Simulation summary

Crystal; Symmetry; System; Method; Mean distance to the nearest neighbour [Å]; Shortest distance from Se to its first shell of neighbours [Å]; Longest distance from Se to its first shell of neighbours [Å]
Sn2MnSe3S3; Cm; +1.5% biaxial strain in the (001) plane, other dimensions held; r2SCAN+rVV10; 2.530; 2.524; 2.682